Simulation summary

TiSnS4 [I-4] / PET-OMat-S (machine-learned potential) / lowest optical-branch frequency at the BZ center (negative for an imaginary mode) 70.00 1/cm / average κ_L at 300 K 1.820 W/m-K / lattice thermal conductivity perpendicular to the c axis at 300 K 1.680 W/m-K / κ_L along the c axis at 300 K 2.101 W/m-K / average lattice thermal conductivity of the isotopically pure crystal at 300 K 1.830 W/m-K
LuFCl2 [C2/c] / SevenNet-0 (machine-learned potential) / lowest optical-branch frequency at the BZ center (negative for an imaginary mode) 61.24 1/cm
NaLiCdO2 [C2/m], (001) biaxial strain, ε_∥ = +2.25%, ε_⊥ = 0 / DFT (PBEsol) / lowest optical-branch frequency at the BZ center (negative for an imaginary mode) 49.59 1/cm
SnBi4S7 [P-3m1], +2.4% uniaxial strain along [11-20], other dimensions held / rVV10 / lowest optical-branch frequency at the BZ center (negative for an imaginary mode) 13.43 1/cm
CsKH2I4 [I422], P = 1.5 GPa / r2SCAN meta-GGA / lowest optical-branch frequency at the BZ center (negative for an imaginary mode) 17.30 1/cm
BaZnSe2 [P42/m] / PET-OMat-S (machine-learned potential) / lowest optical-branch frequency at the BZ center (negative for an imaginary mode) 45.42 1/cm
Ir5Si [Cmmm], lattice parameters set to Co5Si values / PET-OMat-S (machine-learned potential) / lowest optical-branch frequency at the BZ center (negative for an imaginary mode) 180.7 1/cm
Ba2LuPO6 [Fm-3m] / r2SCAN meta-GGA / lowest optical-branch frequency at the BZ center (negative for an imaginary mode) 140.2 1/cm / mean electronic dielectric constant ε_∞ 4.162 / directionally averaged long-wavelength refractive index 2.040 / birefringence (n_e − n_o) 0.000
3C-SiC [F-43m], +1% biaxial strain in the (111) plane / MACE-MPA-0 (machine-learned potential) / lowest optical-branch frequency at the BZ center (negative for an imaginary mode) 727.1 1/cm
CaPdSn [P4/nmm], lattice parameters set to CaNiSn values / r2SCAN meta-GGA / lowest optical-branch frequency at the BZ center (negative for an imaginary mode) 64.64 1/cm
L12 Pd3Ag / DFT (PBEsol) / lowest optical-branch frequency at the BZ center (negative for an imaginary mode) 146.6 1/cm
BaRu2P2 [I4/mmm] / DFT (PBEsol) / lowest optical-branch frequency at the BZ center (negative for an imaginary mode) 81.38 1/cm